compound & symmetry & case & functional & Seebeck coefficient at 900 K (doping 1e+18 per cm³) [μV/K] & Seebeck coefficient at 900 K (doping 1e+19 per cm³) [μV/K] & Seebeck coefficient at 900 K (doping 1e+20 per cm³) [μV/K] & Seebeck coefficient at 900 K (doping 1e+21 per cm³) [μV/K] \\
\hline
cubic barium titanate & Pm-3m & hole carriers & r²SCAN with spin–orbit coupling & 869 & 671 & 473 & 276 \\